Compound; Symmetry; Method; Remark; Total magnetic moment [μB per formula unit]
Ga4Ca; C2/m; r²SCAN; -; 0.00
MnBiO2F; Cm; r2SCAN+rVV10; -; 0.00
WHg3O6; P-1; r2SCAN+rVV10; -; 0.00
Tc2ThSiC; Cmcm; r²SCAN; -; 0.00
Sn3Hg4PbLi8Te16; Pm; r2SCAN+rVV10; -; 0.00
CuNi; Pm-3m; r²SCAN; -; 0.24
strontium magnesium diphosphate; P2_1/c; r²SCAN; -; 0.00
NbV3O8; Cm; r²SCAN; -; 4.00
zinc-blende cobalt mononitride; -; r²SCAN; -; 0.00
Na3CuSc2In2S8; P2/m; r2SCAN+rVV10; -; 0.00
MnBi2Te4; R-3m; PBE+D3(BJ); other calculations of this phase find no net moment; 5.00
SnGeMnTe4; Cm; MGGAC; another spin order may be lower; 4.05
VMnB8; P2/m; r²SCAN; -; 0.00
potassium lanthanum tetrafluoride; R-3m; r²SCAN; -; 0.00
V3In2Sn5; C2/m; r²SCAN; the magnetic order is undecided; 1.0
Ni2PtCo5; I4/mmm; HSE06; another spin order may be lower; 11.85
InYK2O4; P2/m; r²SCAN; -; 0.00
cobalt(II) antimonate; P-31m; r2SCAN+U; -; 0.00
V2Al6ScBe2CsO18; R-3m; r²SCAN; -; 0.00
AuLiNa2Te2; C2/c; r2SCAN+rVV10; -; 0.00
Al4Co8Fe3Zr; P4/mmm; r²SCAN; -; 16.01
AuK2As; Cmcm; r²SCAN; -; 0.00
Co7Ge; Fm-3m; optB86b-vdW; -; 9.67
PdGeS; P2_13; r²SCAN; -; 0.00
Ba2Li2CoO2Se2; I4/mmm; r²SCAN; "doubtful: the cell isn't fully relaxed; another spin order may be lower"; 2.85
Al2Ba4NaB8O18Br3; P4_2nm; r²SCAN; -; 0.00
La3KTe4; I4/mmm; r2SCAN+rVV10; -; 0.00
AlLiSi2N4; I-4; r²SCAN; -; 0.00
BiTlGeS4; P2_1/c; r2SCAN+rVV10; -; 0.00
Ni3Cs6As2P4; Cmcm; r²SCAN; -; 0.00
Re2S3Se; P3m1; PBE; -; 0.36
RhNbSb; F-43m; r²SCAN; -; 1.0